orthorhombic distrontium silicide was studied in r2SCAN+SOC (remark: The undoped crystal's own electrons and holes change the coefficient by 10 μV/K or more up to 10¹⁸ per cm³ at 600 K and up to 10¹⁹ at 900 K, and the second set's often at heavier doping and lower temperature too. Those values, of which some even have their sign reversed, hang on the gap, and on giving electrons and holes the same relaxation time. r2SCAN usually makes a gap too narrow), where its intrinsic Saa(600 K) equals -121 uV/K, its intrinsic Saa(900 K) equals -172 uV/K, its intrinsic b-axis thermopower at 600 K equals -316 uV/K, its intrinsic b-axis thermopower at 900 K equals -265 uV/K, its c-axis Seebeck coefficient αc (undoped, T = 600 K) equals -379 uV/K and its c-axis Seebeck coefficient αc (undoped, T = 900 K) equals -296 uV/K.
Within DFT (r2SCAN), tetragonal Fe2Ir (I4/mmm) is found to have a density ρ of 12.97 g/cc, a formation energy with respect to competing phases of 10 meV atom⁻¹, a cohesive energy of the solid of 5.65 eV/atom and a total DOS at the Fermi energy of 0.50 per eV per atom.
Within r2SCAN+rVV10 shifted to the HSE06 gap, tetragonal Tl2SnBr6 (I4/m) is found to have a calculated onset–gap separation (E_onset − E_gap) of 0.32 eV, an absorption threshold for vertical transitions at α = 10 μm⁻¹ of 3.50 eV, a coefficient of direct absorption for 589 nm light of 0.00 per μm and a photovoltaic efficiency limit of a 0.5 μm film from direct optical transitions of 9.0 %.
Within DFT (r2SCAN), cubic ScMoMn4 (F-43m) is found to have an absorptive part of the interband relative permittivity at 0.5 eV of 60, an absorptive part of the interband relative permittivity at 0.75 eV of 44, an absorptive part of the interband relative permittivity at 1 eV of 39, an absorptive part of the interband relative permittivity at 1.25 eV of 34, an absorptive part of the interband relative permittivity at 1.5 eV of 31 and an absorptive part of the interband relative permittivity at 2 eV of 26.
Within DFT (r2SCAN), monoclinic Sr3Ag8Al3 (C2/m) is found to have a density of electronic states at εF of 0.42 per eV per atom.
Within DFT (r2SCAN), hexagonal Gd2OSeF2 (P63/m) is found to have an incompressibility of 93 GPa.
Within DFT (r2SCAN), hexagonal Y2TaB6 (P6/mmm) is found to have a N_4d(EF) of Y in states/(eV·Y atom) of 0.40, a N_5d(EF) of Ta in states/(eV·Ta atom) of 0.36 and a N_2p(EF) of B in states/(eV·B atom) of 0.094.
Within r2SCAN with HSE06 band edges, a N-for-S substitution in tetragonal platinous sulfide (P42/m) (Δμ at the growth limit of lowest defect ΔHf) is found to have an E_f(q = 0, EF = E_VBM) of 3.96 eV and an E_f(q = -1, EF = E_VBM) of 4.02 eV.
Within MACE-MPA-0 (machine-learned potential), tetragonal NaCd2GaO4 (I-42m) is found to have a stiffness matrix element C44 of 42.51 GPa, an isotropic Poisson ratio (VRH) of 0.360, a polycrystalline longitudinal sound velocity of 4.597 km/s, a shear sound speed (polycrystalline) of 2.152 km/s and a Debye temperature (elastic) of 290.7 K.
Within DFT (r2SCAN), RbUIrO6 (Imma) is found to have an E_f of -2.13 eV/atom.
La2YAg2 (P4/mbm) was studied in DFT (r2SCAN), where its ρλ product along the least favorable axis equals 22.0 ×10⁻¹⁶ Ω m².
Within DFT (r2SCAN), orthorhombic Y2Mg2Cu (Ibam) is found to have a plasma frequency of 2.55 eV, a Fermi velocity vF (rms) of 3.07 ×10⁵ m/s, a bulk resistivity × electron mean free path of 25.9 ×10⁻¹⁶ Ω m², a minimum plasma frequency of 2.38 eV, an ωp,max of 2.78 eV and a ρ × λ (best axis) of 22.4 ×10⁻¹⁶ Ω m².
Within r2SCAN+D3(BJ)-ATM, rhombohedral gallium sesquioxide (R-3) is found to have a lowest q = 0 optical phonon frequency ν_opt (minus sign if imaginary) of 135.6 cm-1, a mean electronic dielectric constant ε∞ of 3.849, a n∞ (orientational average) of 1.962 and a birefringence Δn (ne − no) of -0.089. Measurements on Ga2O3 (C2/m) find a refractive index of 1.93. Measurements on Ga2O3 (β, C2/m) find an electronic permittivity of 3.6.
V3Al (P21/m) was studied in DFT (r2SCAN), where its plasma frequency equals 2.03 eV, its Fermi velocity vF (rms) equals 1.69 ×10⁵ m/s, its bulk resistivity × electron mean free path equals 22.1 ×10⁻¹⁶ Ω m², its minimum plasma frequency equals 1.62 eV, its ωp,max equals 2.42 eV and its ρ × λ (best axis) equals 16.7 ×10⁻¹⁶ Ω m².
monoclinic TlCu2F4 (C2/c) was studied in r2SCAN+U, where its average volume of thallium atoms by Bader partitioning equals 26.3 Å^3, its average volume of copper atoms by Bader partitioning equals 12.2 Å^3 and its average volume of fluorine atoms by Bader partitioning equals 13.2 Å^3.
monoclinic CuVCl4 (P2/m) was studied in r2SCAN+U+rVV10, where its calculated band gap of the insulating spin channel equals 3.81 eV.